- Co4 Ni1 Ru3 in No. 38: PBEsol (remark: another spin order may be lower) total spin moment 5.54 μB per formula unit
- Ge1 N4 Sn1 Zn2 in No. 7: r²SCAN total spin moment 0.00 μB per formula unit
- Al1 N2 Sc6 Zn1 in No. 225: r²SCAN total spin moment 0.00 μB per formula unit
- O5 Sr1 V2 in No. 59: r²SCAN+U total spin moment 0.00 μB per formula unit
- Br3 C3 N3 O3 in No. 42: r²SCAN+D4 total spin moment 0.00 μB per formula unit
- Cr1 Ga2 Mo1 O6 in No. 146: r²SCAN total spin moment 0.00 μB per formula unit
- B1 Cr3 O6 in No. 62: r²SCAN+U (remark: the magnetic order is undecided) total spin moment 0.00 μB per formula unit
- C2 Ti1 V1 in No. 166: r²SCAN total spin moment 0.00 μB per formula unit
- Mg2 O4 Si1 in No. 227: r²SCAN total spin moment 0.00 μB per formula unit
- N6 Si2 Ta3 in No. 164: r²SCAN+rVV10 total spin moment 0.00 μB per formula unit
- Al1 F1 O4 W1 in No. 15: r²SCAN+rVV10 total spin moment 0.00 μB per formula unit
- Be1 F4 Li2 in No. 8: r²SCAN total spin moment 0.00 μB per formula unit
- Mg1 Ni1 O2 in No. 227: r²SCAN total spin moment 2.0 μB per formula unit
- F1 O1 Sc1 in No. 31: r²SCAN total spin moment 0.00 μB per formula unit
- Cl1 Fe1 O4 W1 in No. 129: PBEsol+U (remark: not the ground state) total spin moment 5.00 μB per formula unit
- Cd1 Mg1 Se2 in No. 122: r²SCAN total spin moment 0.00 μB per formula unit
- Zr4Sb2O13 in C2/c: r²SCAN total spin moment 0.00 μB per formula unit
- Mg1 Ni4 O6 in No. 63: r²SCAN total spin moment 0.00 μB per formula unit
- La2NiFeO6 in R-3: r²SCAN+U (remark: the magnetic order is undecided) total spin moment 6.0 μB per formula unit
- Hf1 Pt6 Ta1 in No. 25: PBE total spin moment 0.00 μB per formula unit
- Hf1 La1 O5 Sb1 in No. 29: r²SCAN+rVV10 total spin moment 0.00 μB per formula unit
- Co2 F7 Na1 Sr1 in No. 74: PBE+U total spin moment 0.00 μB per formula unit
- Fe2 Pd1 Pt1 in No. 47: LDA (remark: another spin order may be lower) total spin moment 6.45 μB per formula unit
- CsAlO2 in Fd-3m: r²SCAN+rVV10 total spin moment 0.00 μB per formula unit